When Rb2Y2Al2OS6 (P-31m) is calculated with r2SCAN with the gap of HSE06, with independent particles, the film's extinction coefficient k at 193 nm is 0.98 and the film's refractive index n at 193 nm is 2.42. When MoNiB2 (Pnma) is calculated with r2SCAN, with independent particles, the film's extinction coefficient k at 193 nm is 2.11, the film's refractive index n at 193 nm is 2.15 and the thickness for an optical density of 3 at 193 nm is 50 nm. We ran r2SCAN+rVV10, with independent particles on W4Al3B4 (P42/nmc) and found that its film's extinction coefficient k at 193 nm is 2.54, its film's refractive index n at 193 nm is 2.48 and its thickness for an optical density of 3 at 193 nm is 40 nm. We ran r2SCAN, with independent particles on ScMo2B6 (R-3m) and found that its film's extinction coefficient k at 193 nm is 1.97, its film's refractive index n at 193 nm is 2.05 and its thickness for an optical density of 3 at 193 nm is 53 nm.